Calculated properties

Y$_{5}$SiSe$_{5}$ in #12; DFT (PBEsol); unit cell volume (Z = 2) 554.9 Å³
Al$_{5}$Ga$_{6}$Y in #65; r2SCAN meta-GGA; conventional cell volume 423.6 Å³; number of atoms in the cell 24
AlIn3N2PAs in P1; DFT (PBEsol); unit cell volume (Z = 1) 150.5 Å³
PdSi in #225; DFT-LDA; unit cell volume 122.5 Å³; number of formula units Z 4; volume per atom 15.31 Å³
AlIn$_{2}$AsSe$_{3}$ in #8; HSE06+D3; unit cell volume (14 atoms) 366.7 Å³; volume per atom 26.19 Å³
OsLu$_{4}$ in #139; DFT (PBEsol); volume of the conventional unit cell 240.0 Å³; number of atoms in the cell 10
HfO$_{2}$ in #137; DFT (PBEsol); cell volume V (Z = 2) 65.54 Å³
SnGa$_{4}$Ba$_{4}$Se$_{12}$ in #114; r2SCAN meta-GGA; cell volume V 1242 Å³; number of formula units Z 2; volume per atom 29.58 Å³